Calculated properties

Task: estimate the r²SCAN result for RuGe2 (space group C2/m).
Answer: cell volume V (Z = 4) 186.8 Å³

Q: What does HSE give for Sn2PbSi (space group P3m1)?
A: The volume of the unit cell is 258.6 Å³ and the number of atoms in the cell is 8.

Task: estimate the PBE+U result for zirconium(IV) silicate (space group P2).
Answer: cell volume 312.9 Å³ and number of atoms in the cell 18

Q: What does r²SCAN give for BiScO3 (space group R3c)?
A: The unit cell volume (hexagonal axes) is 413.7 Å³ and the number of formula units Z is 6.

Task: estimate the PET-MAD-S 1.6 (machine-learned potential) result for CuGeSiP3 (space group Cc).
Answer: cell volume 444.0 Å³ and number of atoms in the cell 24

Task: estimate the revTPSS result for Al5P2AsSb2 (space group I-4m2).
Answer: cell volume 486.8 Å³ and number of formula units Z 2

Task: estimate the r²SCAN result for RbCs2As (space group Fm-3m).
Answer: unit cell volume 675.3 Å³ and number of formula units Z 4

Q: What does r²SCAN give for Sr4Pd4Si (space group P42/n)?
A: The unit cell volume (Z = 2) is 480.8 Å³.

Task: estimate the r2SCAN+D3(BJ) result for In4AlGaTe2Se4 (space group Cm).
Answer: unit cell volume (Z = 2) 721.4 Å³

Task: estimate the PET-OMAD-S (machine-learned potential) result for ScPd2Zn2 (space group P-3m1).
Answer: volume of the conventional unit cell (Z = 1) 85.31 Å³

Q: What does PET-OMAD-S (machine-learned potential) give for HfNb2C3 (space group C2/m)?
A: The volume of the unit cell is 136.5 Å³ and the number of atoms in the cell is 12.

Q: What does PET-MAD-S 1.6 (machine-learned potential) give for beta-tin difluoride?
A: The unit cell volume (Z = 4) is 216.3 Å³.

Q: What does r²SCAN give for In2PAs (space group P3m1)?
A: The cell volume is 355.3 Å³ and the number of atoms in the cell is 16.

Q: What does MACE-MPA-0 (machine-learned potential) give for La2RuGaSb (space group P4/mmm)?
A: The unit cell volume (5 atoms) is 143.9 Å³.

Task: estimate the GGA-PBEsol result for cubic perovskite yttrium monoaluminate.
Answer: cell volume (5 atoms) 49.70 Å³

Q: What does r²SCAN give for SrPtZnSi2 (space group F222)?
A: The conventional cell volume is 366.6 Å³ and the number of atoms in the cell is 20.

Q: What does r²SCAN give for LiSbS2 (space group R-3m)?
A: The unit cell volume (hexagonal axes) is 245.3 Å³ and the number of formula units Z is 3.

Task: estimate the r²SCAN result for CaMg4Ag5 (space group P4/mmm).
Answer: conventional cell volume 193.6 Å³ and number of atoms in the cell 10

Q: What does TPSS give for wurtzite InN (space group P63mc)?
A: The unit cell volume (Z = 2) is 63.99 Å³.

Task: estimate the GGA-PBEsol result for Mg2TaPd3 (space group P4/mmm).
Answer: conventional cell volume (Z = 1) 93.32 Å³

Q: What does DFT-LDA give for tetragonal silicon(IV) sulfide?
A: The conventional cell volume (12 atoms) is 248.6 Å³ and the volume per atom is 20.72 Å³.

Q: What does r²SCAN give for Zr4CN3 (space group R-3m)?
A: The conventional cell volume (hexagonal axes) is 295.9 Å³ and the number of formula units Z is 3.

Task: estimate the GGA-PBEsol result for Ga2Al2NP3 (space group P3m1).
Answer: cell volume (8 atoms) 141.4 Å³

Q: What does rigid-ion Morse (force field) give for SnSi2O6 (space group C222)?
A: The unit-cell volume (Z = 2) is 302.5 Å³.